Co5 Fe4 in I4/mmm was studied in PBEsol, where its mean spin polarisation of a current that phonons alone scatter equals 94 %, its largest spin polarisation along any direction of a current that phonons alone scatter equals 95 %, its size of the mean spin polarisation of a current that phonons alone scatter equals 94 % and its phonon-limited resistivity at 300 K along the best direction equals 2.62 μΩ cm.